First-principles data

Crystal, Space group, Method, Highest zone-centre vibration of the computed cell [cm⁻¹], Energy of mixing from CsNaPo and CsNaTe in the P4/nmm structure [meV/atom]
Cs2Na2PoTe, "Imma, #74", HSE06, 171.0, 1.454